Calculated properties

Q: What does PBEsol give for KLiGeF6 [P312]?
A: The V/N is 14.5 Å³ per atom.